Computed values

CaRh2Ge2 (I4/mmm)
functional: r²SCAN
cell volume (10 atoms): 178.8 Å³

SbNbAs2Br2 (P-6m2)
functional: PBE+D3(BJ)
cell volume: 156.7 Å³
number of formula units Z: 1
volume per atom: 26.12 Å³